DFT results

Crystal; Space group; System; Functional; Result
trigonal LiAl4B3; P-3m1, #164; -; r2SCAN meta-GGA; "R(58.4 nm) from TDDFT 7.2 %; R(30.4 nm) from TDDFT 0.25 %; TDDFT absorption depth at 58.4 nm 47.8 nm; TDDFT absorption depth at 30.4 nm 175.7 nm"
SnSeTe; -; isolated sheet, parallel-stacked bilayer, Te on top of Se; PBE+D3(BJ); "density of states within about 0.2 eV of the Fermi energy 0.407 states/eV per atom; interlayer binding energy of the bilayer 0.232 J/m2"
cubic LiPdGa2; Fm-3m, #225; -; PET-OMAD-S (machine-learned potential); lowest q = 0 optical phonon frequency ν_opt (minus sign if imaginary) 144.1 cm^-1
1T-Li2MnO2; -; -; r2SCAN meta-GGA; total magnetic moment per atom 0.00 μ_B/atom